rubidium mercury plutonium oxide (Rb2HgPu3O12) (space group P-1) / r²SCAN+U / net μ_spin (SOC) 1.88 μB per formula unit
Ca-In-Sn compound Ca5In4Sn (space group P4/mmm) / MACE-MPA-0 (machine-learned potential) (remark: without LO-TO splitting) / highest optical phonon frequency at Γ 151 cm-1
SrGaSiH (space group P3m1) / r2SCAN / heat of formation -0.5 eV per atom
amorphous Y2O3, interstitial B, mean over sites / HSE06 (remark: this method failed its lab check; a learned potential made the glass) / (+1/+3) level relative to the valence band maximum 3.92 eV / (+1/+3) level's depth below the conduction band minimum 1.28 eV
Mg2SeS (space group R-3m) / r2SCAN / energy separation between the two highest valence bands 0.00 eV
Sr2P2O7 (space group C2/m) / r2SCAN / density-of-states mass of conduction electrons 0.51 mₑ / conduction-band effective DOS at 300 K 9.2e+18 cm^-3 / energy distance from the lowest conduction band to the next 1.56 eV / mh* 3.4 mₑ / hole DOS mass mdh 3.8 mₑ / effective valence band density of states (300 K) 1.9e+20 cm^-3
Au5In2Al (space group Cm) / r2SCAN / reflectivity for light of wavelength 450 nm 68 % / reflectivity for light of wavelength 550 nm 74 % / reflectivity for light of wavelength 633 nm 74 % / reflectivity for light of wavelength 650 nm 74 %
FrCmTe2 (space group P63/mmc) / r²SCAN+rVV10 / electron effective mass 0.54 mₑ
C12H17Cl2N2O3Re (space group P1) / r²SCAN+rVV10 / hull distance 182 meV per atom / cohesion energy 4.69 eV per atom / density ρ 2.15 g/cm3 / formation energy with SOC -0.335 eV per atom
Ti-Pd-Pt-Ga compound TiPdPtGa (space group I-4m2) / r2SCAN / nearest-neighbour Pd–Ga distance 2.73 Å / nearest-neighbour Ti–Pd distance 2.73 Å / nearest-neighbour Ti–Pt distance 2.73 Å
copper uranium oxide (CuUO4) (space group P21/c), 600 K / r2SCAN / lattice thermal conductivity along the a axis within a single 100 nm grain 3.8 W/m-K / b-axis lattice thermal conductivity of a single 100 nm grain 3.0 W/m-K / lattice contribution to the thermal conductivity along c within one grain of size 100 nm 2.8 W/m-K
Ni-Au compound Ni3Au5 (space group Cmmm) / r2SCAN / average partial charge on nickel by Bader partitioning 0.38 e / average partial charge on gold by Bader partitioning -0.23 e